DFT results

Compound  Space group  Functional  Result
BaAu2Zn  Pnma  DFT (r2SCAN)  interband ε2 at 3 eV 8.3; interband ε2 at 5 eV 5.5
Pt-Cu-Ag compound Pt3CuAg2  #164  DFT (r2SCAN)  occupation n_5d per Pt atom 9.1; occupied Pt 5d band center relative to the Fermi level -3.05 eV; occupation n_3d per Cu atom 9.8; occupied Cu 3d band center relative to the Fermi level -2.21 eV; occupation n_4d per Ag atom 9.9; occupied Ag 4d band center relative to the Fermi level -4.58 eV